Calculated properties

Formula & Symmetry & Functional & Result \\
\hline
MgAu2Ga & Fm-3m & r2SCAN & volume of the conventional unit cell (16 atoms) 272.1 Å³; volume per atom 17.01 Å³ \\
Au$_4$Tl$_3$ & R$\bar{3}$m & r2SCAN & unit cell volume (hexagonal axes, Z = 3) 480.7 Å³; volume per atom 22.89 Å³ \\
Zr$_2$TiAuN & P4/mmm & PBEsol & conventional cell volume 80.01 Å³; number of formula units Z 1; volume per atom 16.00 Å³ \\
ZrTiGa2 & P4/mmm & r2SCAN & volume of the conventional unit cell (4 atoms) 68.32 Å³ \\
rhombohedral GaLaO$_3$ & - & r2SCAN & unit cell volume (hexagonal axes) 353.7 Å³; number of formula units Z 6 \\
Ca$_3$GdAgPd$_{11}$O$_{16}$ & Cm & r2SCAN & cell volume 781.4 Å³; number of formula units Z 2 \\
Sc$_5$O$_7$ & C2/m & r2SCAN & cell volume V (Z = 2) 262.3 Å³ \\
SrAg$_2$MnV$_2$O$_8$ & C2/c & r²SCAN+U & volume of the unit cell 760.5 Å³; number of formula units Z 4 \\
AgCuZn$_2$ & I$\bar{4}$m2 & r2SCAN & cell volume V 112.4 Å³; number of atoms in the cell 8 \\
Ca$_2$Rh$_3$Si & R$\bar{3}$m & r2SCAN & volume of the conventional unit cell (hexagonal axes) 307.4 Å³; number of atoms in the cell 18 \\
Sr$_6$SnO$_8$ & Fm$\bar{3}$m & TPSS & unit-cell volume (60 atoms) 1057 Å³ \\
Li$_5$AlB$_4$ & R$\bar{3}$m & r2SCAN & volume of the unit cell (hexagonal axes) 398.7 Å³; number of formula units Z 3; volume per atom 13.29 Å³ \\
W$_2$B$_2$C & Imm2 & PBEsol & unit cell volume 94.32 Å³; number of formula units Z 2 \\
Ag$_{12}$NiIn$_3$ & P4/mmm & r2SCAN & unit-cell volume (16 atoms) 282.5 Å³ \\
TaNiGe$_2$ & I4/mmm & PET-OMat-S (machine-learned potential) & conventional cell volume 120.6 Å³; number of formula units Z 2 \\
Y2Hf2Rh3 & R-3m & BEEF-vdW & volume of the conventional unit cell (hexagonal axes) 451.2 Å³; number of formula units Z 3 \\
delafossite copper gallium oxide & R$\bar{3}$m & PBEsol+D3(BJ) & unit cell volume (hexagonal axes, 12 atoms) 131.6 Å³ \\
CuPt-ordered Ga$_{0.5}$Al$_{0.5}$As & - & CHGNet 0.3.0 (machine-learned potential) & conventional cell volume (hexagonal axes, 12 atoms) 283.6 Å³ \\
Ti$_2$InAl & P4/mmm & MACE-MPA-0 (machine-learned potential) & unit cell volume 70.16 Å³; number of formula units Z 1; volume per atom 17.54 Å³ \\
MoVPt$_2$Se$_8$ & P2 & rVV10 & unit-cell volume (12 atoms) 264.6 Å³ \\
Cu2CdTiSTe3 & Cm & HSE06 & cell volume V (Z = 2) 428.4 Å³ \\
CuGaSnS$_4$ & I$\bar{4}$ & HSE06 & cell volume V 307.9 Å³; number of formula units Z 2 \\
LiTiBO4 & I-4 & r2SCAN & cell volume 150.4 Å³; number of formula units Z 2 \\
NaAlTe$_2$ & I4/mcm & r2SCAN & unit-cell volume (16 atoms) 469.8 Å³ \\